[r²SCAN+rVV10] HgBe7Te8 (Pm): magnetic moment = 0.00 μB per formula unit
[HSE06+D3(BJ)] HfZrVS6 (R3) (remark: another spin order may be lower): magnetic moment = 1.09 μB per formula unit
[hybrid DFT (HSE06)] Mn3SnGe2 (P6/mmm) (remark: other calculations of this phase find no net moment): magnetic moment = 8.38 μB per formula unit
[r²SCAN+rVV10] Y3BiTe2 (Immm): magnetic moment = 0.00 μB per formula unit